Calculated properties

Pt2CoGe [Fmmm] was studied in r2SCAN, where its quadrupole coupling size (Ge) equals 24.0 MHz and its highest NQR line (Ge) equals 3.86 MHz. Rb2Na3IO6 [C2/m] was studied in r2SCAN, where its quadrupole coupling size (I) equals 59.4 MHz and its highest NQR line (I) equals 17.7 MHz. Within r2SCAN, Zr4NiPd [Cmmm] is found to have a quadrupole coupling size (Pd) of 81.7 MHz and a highest NQR line (Pd) of 24.5 MHz. LaPd2In5 [Immm] was studied in r2SCAN, where its quadrupole coupling size (Pd) equals 15.3 MHz and its highest NQR line (Pd) equals 4.54 MHz. Sc2Hf3Al [Cmmm] was studied in r2SCAN, where its quadrupole coupling size (Al) equals 2.28 MHz and its highest NQR line (Al) equals 0.683 MHz. Sr2CeCu2Se5 [C2/m] was studied in r2SCAN, where its quadrupole coupling size (Cu) equals 7.13 MHz and its highest NQR line (Cu) equals 3.60 MHz. Cu2CrTi3S8 [R-3m] was studied in r2SCAN, where its quadrupole coupling size (Cr) equals 4.58 MHz, its highest NQR line (Cr) equals 2.29 MHz, its field gradient Vzz (Ti) equals -1.61 ×10²¹ V/m², its field gradient's asymmetry (Ti) equals 0.42, its quadrupole coupling size (Ti) equals 9.59 MHz and its highest NQR line (Ti) equals 2.02 MHz. Within r2SCAN+rVV10, K2NaGaSb2 [Ibam] is found to have a quadrupole coupling size (Na) of 1.87 MHz, a highest NQR line (Na) of 0.945 MHz, a field gradient Vzz (Ga) of 0.67 ×10²¹ V/m², a field gradient's asymmetry (Ga) of 0.75, a quadrupole coupling size (Ga) of 2.78 MHz and a highest NQR line (Ga) of 1.52 MHz.